Simulation summary

Formula  Symmetry  Theory  Result
Ba3Bi3CrO3  P63/mmc  r²SCAN  cell volume per atom 26.6 Å³ per atom
TiTaMoAl  P4mm, tetragonal  r²SCAN  single-crystal elastic constant C33 244.4 GPa; single-crystal elastic constant C44 85.23 GPa; directionally averaged bare plasma frequency 3.075 eV; Drude ħω_p (ab-plane component) 3.016 eV; ω$_p$ ∥ c 3.188 eV; direction-averaged ρλ 20.64 10⁻¹⁶ Ω m²